Simulation summary

formula	case	method	remark	result
amorphous Hf2Si2N2O5	Cu_i defect, mean over sites	hybrid DFT (HSE06)	this method missed its lab check in oxides; a learned potential made the glass	vertical level above valence band (charge +2 to +1) 2.28 eV; vertical level below conduction band (charge +2 to +1) 2.11 eV; vertical level above valence band (charge 0 to +1) 1.75 eV; vertical level below conduction band (charge 0 to +1) 2.59 eV; vertical level above valence band (charge 0 to -1) 4.13 eV; vertical level below conduction band (charge 0 to -1) 0.21 eV
amorphous InGaZnO4	Ru_In defect, mean over sites	hybrid DFT (HSE06)	this method missed its lab check; a learned potential made the glass	vertical level above valence band (charge 0 to +1) 1.38 eV; vertical level below conduction band (charge 0 to +1) 1.31 eV; vertical level above valence band (charge -1 to 0) 2.65 eV; vertical level below conduction band (charge -1 to 0) 0.04 eV
amorphous HfO2	P_O defect, mean over sites	hybrid DFT (HSE06)	this method missed its lab check; a learned potential made the glass	vertical level above valence band (charge 0 to +1) 2.45 eV; vertical level below conduction band (charge 0 to +1) 3.16 eV; vertical level above valence band (charge 0 to -1) 4.68 eV; vertical level below conduction band (charge 0 to -1) 0.94 eV; vertical level above valence band (charge -1 to 0) 1.67 eV; vertical level below conduction band (charge -1 to 0) 3.95 eV
amorphous SnO2	interstitial Ag, mean over sites	hybrid DFT (HSE06)	this method missed its lab check; a learned potential made the glass	vertical level above valence band (charge +1 to +2) 0.10 eV; vertical level below conduction band (charge +1 to +2) 2.20 eV
amorphous HfSiO4	P_Si defect, mean over sites	hybrid DFT (HSE06)	this method missed its lab check; a learned potential made the glass	vertical level above valence band (charge 0 to +1) 1.17 eV; vertical level below conduction band (charge 0 to +1) 4.76 eV; vertical level above valence band (charge 0 to -1) 5.47 eV; vertical level below conduction band (charge 0 to -1) 0.47 eV; vertical level above valence band (charge -1 to 0) 1.00 eV; vertical level below conduction band (charge -1 to 0) 4.93 eV
amorphous Al3NO3	Si_Al defect, mean over sites	hybrid DFT (HSE06)	this method missed its lab check in oxides; a learned potential made the glass	vertical level above valence band (charge 0 to +1) 2.04 eV; vertical level below conduction band (charge 0 to +1) 2.46 eV; vertical level above valence band (charge -1 to 0) 1.19 eV; vertical level below conduction band (charge -1 to 0) 3.38 eV
amorphous ZrSiO4	interstitial O, mean over sites	hybrid DFT (HSE06)	this method missed its lab check; a learned potential made the glass	vertical level above valence band (charge +1 to 0) 3.56 eV; vertical level below conduction band (charge +1 to 0) 2.00 eV; vertical level above valence band (charge -1 to -2) 3.84 eV; vertical level below conduction band (charge -1 to -2) 1.73 eV
amorphous Si2N2O	interstitial F, mean over sites	hybrid DFT (HSE06)	this method missed its lab check in oxides; a learned potential made the glass; only 1 of 6 sites gave a value	vertical level above valence band (charge 0 to -1) 2.03 eV; vertical level below conduction band (charge 0 to -1) 2.59 eV
amorphous AlN	Gd_Al defect, mean over sites	hybrid DFT (HSE06)	this method missed its lab check in oxides; a learned potential made the glass; only 1 of 6 sites gave a value	vertical level above valence band (charge -1 to 0) 2.18 eV; vertical level below conduction band (charge -1 to 0) 1.42 eV
amorphous SrTiO3	Li_i defect, mean over sites	hybrid DFT (HSE06)	this method missed its lab check; a learned potential made the glass; only 2 of 6 sites gave a value	vertical level above valence band (charge 0 to +1) 2.71 eV; vertical level below conduction band (charge 0 to +1) 2.19 eV
amorphous Y2O3	Sn_Y defect, mean over sites	hybrid DFT (HSE06)	this method missed its lab check; a learned potential made the glass	vertical level above valence band (charge +1 to 0) 5.26 eV; vertical level below conduction band (charge +1 to 0) -0.05 eV; vertical level above valence band (charge 0 to +1) 1.71 eV; vertical level below conduction band (charge 0 to +1) 3.44 eV; vertical level above valence band (charge 0 to -1) 4.28 eV; vertical level below conduction band (charge 0 to -1) 0.87 eV
amorphous SiO2	Mg_Si defect, mean over sites	hybrid DFT (HSE06)	this method missed its lab check; a learned potential made the glass; HSE06 spreads holes too much in silica; often inside a band	vertical level above valence band (charge 0 to -1) 7.59 eV; vertical level below conduction band (charge 0 to -1) -0.10 eV